compound, symmetry, system, functional, remark, result
MnVF₄ (manganese vanadium fluoride), Cmmm, -, r²SCAN with spin–orbit coupling, -, magnetic anisotropy constant K 0.23 MJ/m³; MCA energy 0.055 meV per magnetic atom; anisotropy field 1.9 T; magnetic hardness parameter κ 1.77; theoretical maximum energy product 18 kJ/m³; μ₀M_spin 0.30 T
Hf-Au-Cu-Zn compound HfAuCuZn, F-43m, -, r²SCAN+SOC, -, atomic volume 15.9 Å^3/atom
C8H12S4, P-1, -, rVV10, doubtful, hole conductivity effective mass (directional harmonic mean) 1.992 m₀
Eu4Ge4O11, Cmm2, -, DFT-r2SCAN, -, Js 1.35 T; DOS spin polarization at EF 95 %
In₅Sb₃Se₃, Pmm2, -, DFT-r2SCAN, -, unit-cell parameter a 4.450 angstrom; cell length b 13.28 angstrom; cell length c 6.381 angstrom; density ρ 5.178 g cm⁻³; mean NN distance 2.665 angstrom
Mg₂ZnTe₃ (magnesium zinc telluride), Cc, (010) surface plane, band alignment in G0W0 (on r²SCAN's bands), -, E_vac − E_VBM at the G0W0 level 6.90 eV; surface electron affinity χ at the G_0W_0 level 3.38 eV; G₀W₀ band-edge margin for HER at pH 7 0.64 eV; O₂/H₂O redox energy at pH 7 relative to the G0W0 quasiparticle VBM 1.64 eV; lesser of the water reduction and oxidation margins at pH 7 from G_0W_0 band edges of the most stable face 0.64 eV
ScIrSb (scandium iridium antimonide), Pnma, 121Sb Mössbauer parameters, DFT-r2SCAN, -, Sb isomer shift relative to InSb 2.66 mm/s; Sb Mössbauer quadrupole coupling constant e²qQ -3.46 mm/s; principal component of the electric field gradient at the antimony site 7.88 ×10²¹ V/m²; EFG asymmetry parameter η at the Sb site 0.30
Sc-Pt-In compound Sc₄Pt₅In, P4/mmm, "(101) surface plane, ScPt termination above ScPt, ScPt and PtIn", DFT-r2SCAN, -, electron work function 3.86 eV
diamond-cubic Si, -, "migration of the F interstitial, q=-1", DFT-r2SCAN, -, migration energy (Em) for three-dimensional transport 0.61 eV
LaTiF7, P21/c, -, DFT-r2SCAN, -, dimensionless Fröhlich coupling strength for electrons 21.9; valence-band Fröhlich constant 21.6; mean energy of the longitudinal polar phonons 54 meV
ZnFe2F6, P42/mnm, at 300 K, r²SCAN+U, -, a-axis lattice thermal conductivity of a single 100 nm grain 5.0 W m⁻¹ K⁻¹; lattice contribution to the thermal conductivity along b within one grain of size 100 nm 5.0 W m⁻¹ K⁻¹; phonon thermal conductivity in the c direction inside one 100 nm grain 6.1 W m⁻¹ K⁻¹
ordered MgSn₀.₅Ge₀.₅O₃, Amm2, "m/n superlattice, m = 2, n = 2", MACE-MPA-0+D3(BJ) (machine-learned potential), -, incompressibility 157 GPa
NaYbSe₂ (sodium ytterbium selenide), P6₃/mmc, -, revTPSS, -, hole conductivity effective mass (directional harmonic mean) 0.437 m₀
Fe₁₄O₁₅ (iron oxide), P-1, -, r²SCAN+U shifted to the HSE06 gap, -, RI at 589 nm (57° from the c axis) 1.71; refractive index for 589 nm light polarised at an angle of 47° to the b-axis 2.32; RI at 589 nm (41° from the c axis) 2.54
CuSe₂/4H-SiC(0001), -, -, r²SCAN with HSE06 band edges, this method failed its lab check, φBn 0.24 eV; φBp 2.90 eV
Pb₃CdS₂Se₂, R3m, applied [11-20]–[1-100] shear of +2.4%, PET-MAD-S 1.6 (machine-learned potential), without LO-TO splitting, highest Γ-point phonon frequency 241 cm⁻¹